{"formula": "CdHgSTe", "sg": "Pmm2, #25", "xc": "PET-OMAD-S (machine-learned potential)", "unit cell volume [Å³]": 235.1, "number of formula units Z": 2}
{"formula": "Na5InS4", "sg": "P2_1/m, #11", "xc": "GGA-PBEsol", "unit-cell volume [Å³]": 459.2, "number of formula units Z": 2}
{"formula": "Rb2TlNbS4", "sg": "I-4, #82", "xc": "r2SCAN+rVV10", "volume of the conventional unit cell (16 atoms) [Å³]": 532.0}
{"formula": "CaAl2Te4", "sg": "I422", "xc": "r2SCAN+rVV10", "unit-cell volume (14 atoms) [Å³]": 438.6}